DFT results

- 9R-BaMnO$_3$ [R$\bar{3}$m]: r²SCAN+U unit cell volume (hexagonal axes) 584.1 Å³, number of formula units Z 9
- BaPt$_2$Te$_3$ [P4$_1$2$_1$2]: SevenNet-l3i5 (machine-learned potential) cell volume V (24 atoms) 788.2 Å³
- MgIn$_2$Sc$_3$Cu$_6$ [Immm]: HSE12s unit-cell volume (24 atoms) 398.1 Å³
- Ca2InN [Cmcm]: DFT (PBEsol) volume of the unit cell (16 atoms) 341.4 Å³, volume per atom 21.34 Å³
- La2YSn [P4/mmm]: SCAN+rVV10 unit-cell volume (4 atoms) 119.9 Å³, volume per atom 29.98 Å³
- KO2Cl [Cmcm]: vdW-DF2 unit cell volume 299.6 Å³, number of formula units Z 4, volume per atom 18.73 Å³
- ZrCu$_2$Si$_2$ [I4/mmm]: DFT (r2SCAN) cell volume V 142.5 Å³, number of formula units Z 2
- HfZrMo [I4mm]: MACE-MPA-0 (machine-learned potential) unit cell volume (6 atoms) 122.0 Å³, volume per atom 20.33 Å³
- TiO$_2$ [P4$_2$/nmc]: WC cell volume 58.14 Å³, number of atoms in the cell 6
- HfMoCN [R3m]: SevenNet-0 (machine-learned potential) unit cell volume (hexagonal axes) 132.4 Å³, number of atoms in the cell 12
- Cs$_2$CuCrS$_4$ [Fddd]: DFT (r2SCAN) unit-cell volume (Z = 8) 1869 Å³
- AlFe$_3$Co [Cm]: EAM (force field) cell volume (10 atoms) 121.6 Å³
- TiCu$_4$Cd [F$\bar{4}$3m]: DFT (r2SCAN) conventional cell volume (24 atoms) 324.8 Å³
- LaMg3N3 [P63/m]: hybrid DFT (HSE06) unit cell volume (Z = 2) 219.2 Å³, volume per atom 15.66 Å³
- YAg$_2$SnTe$_4$ [R$\bar{3}$m]: DFT (r2SCAN) conventional cell volume (hexagonal axes, Z = 3) 685.9 Å³, volume per atom 28.58 Å³
- RaGaAs [P3m1]: DFT (r2SCAN) unit cell volume (Z = 1) 91.70 Å³, volume per atom 30.57 Å³